{"formula": "Bi₂Ge₃Te₆", "sg": "#166", "xc": "r2SCAN+rVV10", "average electron effective mass [m₀]": 0.27}